Calculated properties

## Ru2Al3 in I4/mmm, #139
HSE06 results
mean atomic volume: 13 Å³/atom

## Mg2Mn3O8 in C2/m, #12
r2SCAN+U results
m_e*[010]: 3.5 mₑ
effective mass of electrons normal to the (100) plane: 3.5 mₑ
electron effective mass along c: 4.1 mₑ

## MgZr7O15 in P-1, #2
r²SCAN results
calculated energy gap: 4.1 eV

## cubic Sc2O3 in Ia-3, Al on Sc's site next to a vacancy of Sc
HSE06 results
net magnetic moment of the defect with charge 0: 1 μB
net magnetic moment of the defect with charge -3: 0 μB

## F-43m NdPdBi(100) on I-4 BPO4(100)
r2SCAN+rVV10 with HSE06 band edges results
remark: 4f levels left out
valence band offset (NdPdBi relative to BPO4): 6.18 eV
conduction band offset (NdPdBi relative to BPO4): -3.25 eV

## LiPb2YTe4 in P2/m, #10
HSE06 results
calculated energy gap: 1.3 eV

## Na2TiOS2 in P21/c, #14, holes
HSE06 with spin–orbit coupling results
thermoelectric power (TEP) at 300 K with doping of 1e+18 per cubic centimetre: 678 uV/K
thermoelectric power (TEP) at 300 K with doping of 1e+19 per cubic centimetre: 480 uV/K
thermoelectric power (TEP) at 300 K with doping of 1e+20 per cubic centimetre: 288 uV/K
thermoelectric power (TEP) at 300 K with doping of 1e+21 per cubic centimetre: 122 uV/K

## Hg5Se2Te3 in R3m, -0.75% uniaxial strain along [1-100]
PBEsol results
lowest Γ-point phonon frequency excluding acoustic modes (imaginary reported as negative): 15.93 cm-1

## Ba6Cu2Zn in Immm, #71
r²SCAN results
E_form: 0.0 eV per atom

## trirutile NiTa2O6(001) surface, film 4.5 angstroms in thickness
r²SCAN results
surface energy γ: 3.0 J m⁻²

## Rh2PtCuAl4 in R-3m, #166
OFR2 results
density of states N(E) averaged over approximately E_F ± 0.2 eV: 0.268 states/eV per atom

## Cd2GeP4 in Pnma, #62, As-for-P substitution, Wyckoff 4c, x = 0.1, y = 0.25, z = 0.96, in the chemical potential limit that most favors the defect
r2SCAN with HSE06 band edges results
formation energy (E_F = E_g/2): -0.01 eV

## PtHfO4 in Pmn21
r2SCAN, quasi-harmonic to first order results
r2SCAN-calculated average linear thermal expansivity at T = 300 K: 3.6 ×10⁻⁶ K⁻¹
mean α_L (r²SCAN, 300–1000 K): 4.9 ×10⁻⁶ K⁻¹
average Grüneisen parameter at 300 K (r2SCAN): 0.90
thermal pressure coefficient αK_T at 300 K calculated with r²SCAN: 2.35 MPa/K

## TiTa4Re5 in P4/mmm, #123
r²SCAN results
mean atomic volume: 16 Å³/atom

## Sc3Zn4Ge2 in P-62m, #189
r²SCAN results
spectral reflectance R(λ) at 450 nm: 54 %
spectral reflectance R(λ) at 550 nm: 54 %
spectral reflectance R(λ) at 633 nm: 52 %
spectral reflectance R(λ) at 650 nm: 52 %

## Ni4GaGe3 in Cm, #8
r²SCAN results
absorption cross section per particle volume (C_abs/V) for a small sphere immersed in water, 400 to 700 nm: 17 μm²/μm³
absorption cross section per particle volume (C_abs/V) for a small sphere immersed in water, 700 to 1350 nm: 5.9 μm²/μm³

## Ta2Au in P4/nmm
r²SCAN results
lowest Γ-point phonon frequency excluding acoustic modes (imaginary reported as negative): 75.76 cm-1

## K2BaCdP2 in Pmc21, #26
r2SCAN+rVV10 results
calculated energy gap: 0.7 eV

## ScSnF5 in Immm, #71
r²SCAN results
CBM effective mass: 0.94 mₑ

## tetragonal Pa(110) grown on tetragonal Sn(110)
r2SCAN+rVV10 results
work of interfacial separation: 2.27 J m⁻²
shortest distance across the interface: 3.13 Å
work function difference (Pa minus Sn): -0.837 eV

## MnFeAlS4 in P4122, #91
r²SCAN results
electric field gradient (EFG) V_zz at manganese nuclei: 0.159 ×10²¹ V/m²
η_Q(Mn): 0.60
absolute value of the nuclear quadrupole coupling constant of manganese: 1.27 MHz
highest zero-field quadrupole resonance frequency of the Mn nuclei: 0.358 MHz
electric field gradient (EFG) V_zz at iron nuclei: -0.90 ×10²¹ V/m²
η_Q(Fe): 0.73

## tetragonal InGaAs2(112) [zincblende (110)] on top of tetragonal CdGeAs2(110), coincidence cell 3
r2SCAN+rVV10 with HSE06 band edges results
remark: not checked against measurements
valence band offset (InGaAs2 relative to CdGeAs2): 0.03 eV
conduction band offset (InGaAs2 relative to CdGeAs2): 0.14 eV

## Sm2FeN3 in Immm, #71
r²SCAN results
energy offset ΔE to the next same-spin valence band: 0.05 eV

## CsCl-type CoAl
r²SCAN results
largest magnetic moment from the spin density integrated over an atomic sphere: 0.59 μB

## N3H13S2O8 in C2/c, #15
r2SCAN+rVV10 shifted to the HSE06 gap results
absorption threshold for vertical transitions at α = 1 μm⁻¹: 8.85 eV
calculated offset of the absorption onset above the band gap: 1.38 eV
absorption threshold for vertical transitions at α = 10 μm⁻¹: 9.50 eV
absorption coefficient at 589 nm from direct transitions: 0.00 per μm
ideal solar conversion efficiency of a 0.5 micron thick PV cell without phonon-assisted absorption: 0.0 %

## chalcopyrite ZnSnN2 in I-42d
r²SCAN results
highest polar LO phonon frequency: 686 cm-1

## orthorhombic SiS2 in Ibam, #72, T/K = 600
r2SCAN+rVV10 results
phonon thermal conductivity (κ_ph): 5.6 W/(m·K)
lattice thermal conductivity κ_l in the absence of isotopic disorder: 5.6 W/(m·K)
lattice thermal conductivity at a grain size of 100 nm: 4.7 W/(m·K)
phonon thermal diffusivity: 3.5 mm²/s
volumetric heat capacity at constant volume: 1.60 MJ/(m³ K)
anharmonic phonon line width in % of frequency (heat-capacity-weighted average): 4.8

## Ti4FeIr5 in P4/mmm, #123
r²SCAN results
E_form: -0.8 eV per atom

## YBiO3 in R3c, #161, Y interstitial
r2SCAN with HSE06 band edges results
trap level E_t − E_v (3+/2+): 2.69 eV
trap depth E_c − E_t (3+/2+): 1.61 eV
trap level E_t − E_v (2+/+): 2.80 eV
trap depth E_c − E_t (2+/+): 1.50 eV

## wolframite-type ScNbO4, +3% biaxial strain parallel to (001)
r2SCAN+D3(BJ) results
lowest Γ-point phonon frequency excluding acoustic modes (imaginary reported as negative): 129.8 cm-1
relative permittivity ε_r (electronic contribution, averaged over directions): 4.946
directionally averaged long-wavelength refractive index: 2.224

## Pb3STe2 in P-3m1, #164
PBEsol results
mean atomic volume: 31 Å³/atom

## CuSn(PO4)2 in P21/m, #11
r2SCAN and HSE06 results
static k value: 7